Compound	Symmetry	Theory	Remark	Magnetic moment [μB/formula unit]
CoMn2O4	P41	r2SCAN+U	-	5.00
cubic perovskite strontium molybdate(IV)	-	r2SCAN	-	0.00
Ga2NiLi2	R3m	r2SCAN	-	0.00
Ga16Ge7SiS8	I-4	r2SCANh	-	0.00
TbSc2Ni3Sb3	I-4m2	PBEsol	4f moments left out	0.00
CrSc3Rb3Te8	R-3m	r2SCAN+rVV10	-	0.00
MgCuAg2Cl6	P1	r2SCAN	-	0.00
TiMgN2	P4/nmm	r2SCAN	-	0.00